{"compound": "Hf3Fe8Si", "space_group": "R3m", "method": "r²SCAN", "energy above the convex hull [meV per atom]": 118, "E_coh per atom [eV per atom]": 5.28, "density of states at the Fermi level [per eV per atom]": 0.40, "unrenormalized Sommerfeld coefficient γ0 [mJ/(mol K²)]": 11.4, "mass density [g/cc]": 10.09, "SOC-corrected formation energy [eV per atom]": -0.193}
{"compound": "Ca2Mg5Zn4", "space_group": "#71", "method": "r²SCAN", "energy above the convex hull [meV per atom]": 58, "E_coh per atom [eV per atom]": 1.81, "density of states at the Fermi level [per eV per atom]": 0.44, "unrenormalized Sommerfeld coefficient γ0 [mJ/(mol K²)]": 11.3, "mass density [g/cc]": 3.20}
{"compound": "CeRu2Al10", "space_group": "#63", "lab value": "Sommerfeld coefficient 23 mJ/(mol K²) (YbFe2Al10 type, single crystal, low-temperature ordered state, below 27 K transition, relaxation calorimetry)", "method": "r²SCAN", "energy above the convex hull [meV per atom]": 0.0, "E_coh per atom [eV per atom]": 4.60, "density of states at the Fermi level [per eV per atom]": 0.25, "unrenormalized Sommerfeld coefficient γ0 [mJ/(mol K²)]": 7.8, "mass density [g/cc]": 4.80}
{"compound": "HfNi5Pt6", "space_group": "#65", "method": "r²SCAN", "energy above the convex hull [meV per atom]": 64, "E_coh per atom [eV per atom]": 5.70, "density of states at the Fermi level [per eV per atom]": 0.86, "unrenormalized Sommerfeld coefficient γ0 [mJ/(mol K²)]": 24.2, "mass density [g/cc]": 16.45, "SOC-corrected formation energy [eV per atom]": -0.383}
{"compound": "CaIrPdSi2", "space_group": "#119", "method": "r²SCAN", "energy above the convex hull [meV per atom]": 44, "E_coh per atom [eV per atom]": 5.40, "density of states at the Fermi level [per eV per atom]": 0.54, "unrenormalized Sommerfeld coefficient γ0 [mJ/(mol K²)]": 6.30, "mass density [g/cc]": 7.74, "SOC-corrected formation energy [eV per atom]": -0.867}
{"compound": "Y2CoPt", "space_group": "#38", "method": "r²SCAN", "energy above the convex hull [meV per atom]": 98, "E_coh per atom [eV per atom]": 5.33, "density of states at the Fermi level [per eV per atom]": 0.79, "unrenormalized Sommerfeld coefficient γ0 [mJ/(mol K²)]": 7.48, "mass density [g/cc]": 8.20, "SOC-corrected formation energy [eV per atom]": -0.664}
{"compound": "MoCo2Pt", "space_group": "#119", "method": "r²SCAN", "energy above the convex hull [meV per atom]": 116, "E_coh per atom [eV per atom]": 5.25, "density of states at the Fermi level [per eV per atom]": 0.52, "unrenormalized Sommerfeld coefficient γ0 [mJ/(mol K²)]": 4.88, "mass density [g/cc]": 13.01, "SOC-corrected formation energy [eV per atom]": -0.058}
{"compound": "Sc6Cu5Ga", "space_group": "Cmmm", "method": "r²SCAN", "energy above the convex hull [meV per atom]": 2, "E_coh per atom [eV per atom]": 4.22, "density of states at the Fermi level [per eV per atom]": 0.61, "unrenormalized Sommerfeld coefficient γ0 [mJ/(mol K²)]": 17.2, "mass density [g/cc]": 5.27}
{"compound": "V4Re", "space_group": "R-3m", "method": "r²SCAN", "energy above the convex hull [meV per atom]": 0.0, "E_coh per atom [eV per atom]": 5.51, "density of states at the Fermi level [per eV per atom]": 1.12, "unrenormalized Sommerfeld coefficient γ0 [mJ/(mol K²)]": 13.25, "mass density [g/cc]": 9.64, "SOC-corrected formation energy [eV per atom]": -0.252}
{"compound": "Mg3PtAl3Si2", "space_group": "#189", "method": "r²SCAN", "energy above the convex hull [meV per atom]": 0.0, "E_coh per atom [eV per atom]": 3.88, "density of states at the Fermi level [per eV per atom]": 0.19, "unrenormalized Sommerfeld coefficient γ0 [mJ/(mol K²)]": 3.96, "mass density [g/cc]": 4.36, "SOC-corrected formation energy [eV per atom]": -0.439}
{"compound": "Sr3Al2NbO9", "space_group": "P-3m1", "method": "r²SCAN", "energy above the convex hull [meV per atom]": 36, "E_coh per atom [eV per atom]": 6.12, "density of states at the Fermi level [per eV per atom]": 0.22, "unrenormalized Sommerfeld coefficient γ0 [mJ/(mol K²)]": 7.7, "mass density [g/cc]": 5.31}
{"compound": "MnFe2", "space_group": "#12", "method": "r²SCAN", "energy above the convex hull [meV per atom]": 72, "E_coh per atom [eV per atom]": 4.11, "density of states at the Fermi level [per eV per atom]": 0.68, "unrenormalized Sommerfeld coefficient γ0 [mJ/(mol K²)]": 4.83, "mass density [g/cc]": 7.49}